DFT results

According to Stillinger-Weber (force field), ordered Cd0.5Hg0.5Se0.5Te0.5 (No. 160) has a cell volume V (hexagonal axes, 12 atoms) of 370.7 Å³.
At the r2SCAN level, SnPbSb2O4Cl2 (Amm2) shows a unit cell volume (20 atoms) of 373.5 Å³.
According to r2SCAN, cubic GeTe has a volume of the conventional unit cell of 211.7 Å³ and a number of formula units Z of 4.
According to r2SCAN, Cu4Zr2Te5S (Cm) has a cell volume of 588.2 Å³ and a number of formula units Z of 2.
At the PBE0 level, SrB4O7 (No. 31) shows a volume of the conventional unit cell of 200.6 Å³ and a number of atoms in the cell of 24.
According to SOGGA11, Cs5AuAs2 (No. 166) has a volume of the unit cell (hexagonal axes) of 1230 Å³ and a number of formula units Z of 3.
At the r2SCAN level, Pd5Ga2Ge (No. 55) shows a unit cell volume (16 atoms) of 237.1 Å³ and a volume per atom of 14.82 Å³.
According to r2SCAN, Au7CdAl2 (I4/mmm) has a unit cell volume (20 atoms) of 364.2 Å³.
At the HSE06 level, CsDyBeTe3 (Cmcm) shows a volume of the unit cell of 858.5 Å³ and a number of formula units Z of 4.
According to PBE+U, CsRb4Fe3O6 (No. 122) has a unit cell volume (Z = 4) of 1195 Å³.
At the rev-vdW-DF2 level, LiAuH2S2 (Pm) shows a volume of the conventional unit cell (Z = 1) of 97.28 Å³.
According to r2SCAN, LiEuCdGe (No. 216) has a unit cell volume (Z = 4) of 345.8 Å³ and a volume per atom of 21.61 Å³.